## Mo₃AlSi₂ON₈H₃ in P3m1, trigonal
r2SCAN+D4 results
unit cell volume (18 atoms): 175.3 Å³

## CaCu5 in P6/mmm
DFT (LDA) results
unit-cell volume: 82.97 Å³
number of atoms in the cell: 6

## Zn2SiTe4 in Pnma
DFT (r2SCAN) results
unit cell volume: 864.4 Å³
number of formula units Z: 4

## C₄H₅F₂NO₂ in P2₁/c, monoclinic
rVV10 results
unit cell volume: 498.4 Å³
number of atoms in the cell: 56
volume per atom: 8.900 Å³